DFT results

Within DFT-r2SCAN, Mg4IrZn in I4/mcm is found to have a unit-cell volume (Z = 4) of 458.4 Å³. orthorhombic SrCa2Ga4 in Immm, no. 71 was studied in DFT-r2SCAN, where its unit-cell volume (Z = 2) equals 365.8 Å³. monoclinic ordered Ta0.25Nb0.75As in C2, no. 5 was studied in PET-OMat-S (machine-learned potential), where its unit-cell volume (16 atoms) equals 285.0 Å³ and its volume per atom equals 17.81 Å³. Ta2Zr3CN4 in I4/mmm was studied in PET-MAD-S 1.6 (machine-learned potential), where its unit-cell volume equals 234.5 Å³, its number of formula units Z equals 2 and its volume per atom equals 11.72 Å³. CuPt-ordered Ga0.5Al0.5As was studied in GFN1-xTB (tight binding), where its unit-cell volume (hexagonal axes, 12 atoms) equals 273.8 Å³. Within PBE+U, rutile MgF2 in P42/mnm is found to have a unit-cell volume (6 atoms) of 67.69 Å³. Within DFT-r2SCAN, cubic Ag2O in Pn-3m is found to have a unit-cell volume of 107.5 Å³ and a number of formula units Z of 2. Within TPSS, LiNbO3-type ZnSnO3 in R3c is found to have a unit-cell volume (hexagonal axes, Z = 6) of 344.1 Å³. Mo3N2 in R-3m was studied in DFT-PBEsol, where its unit-cell volume (hexagonal axes, 15 atoms) equals 165.1 Å³ and its volume per atom equals 11.01 Å³. Within DFT-PBEsol, rhombohedral Pb3CdS2Se2 in R-3m, no. 166 is found to have a unit-cell volume (hexagonal axes, Z = 3) of 608.2 Å³. Within N12, triclinic TaNb2Ru3Ni3Cu3 in P-1, no. 2 is found to have a unit-cell volume (Z = 1) of 157.5 Å³ and a volume per atom of 13.13 Å³. Y2Ga2AlN5 in R3m was studied in PET-MAD-S 1.6 (machine-learned potential), where its unit-cell volume (hexagonal axes) equals 414.1 Å³ and its number of atoms in the cell equals 30. cristobalite-type germanium dioxide in P41212, no. 92 was studied in PET-OMAD-S (machine-learned potential), where its unit-cell volume (12 atoms) equals 177.9 Å³ and its volume per atom equals 14.82 Å³. Cs2CoGaO4 in C2 was studied in r2SCAN+U, where its unit-cell volume (32 atoms) equals 572.2 Å³. Within r2SCAN+SOC, tetragonal VPtGa in I4mm, no. 107 is found to have a unit-cell volume (Z = 2) of 84.74 Å³. Bi2Fe2O5 in P-1 was studied in r2SCAN+U+rVV10, where its unit-cell volume equals 734.4 Å³ and its number of atoms in the cell equals 54.